- wurtzite aluminium nitride (space group P6$_3$mc): G0W0 from r2SCAN theoretical G₀W₀ gap 6.37 eV; vs experiment: band gap 6.0 eV (wurtzite, 300 K)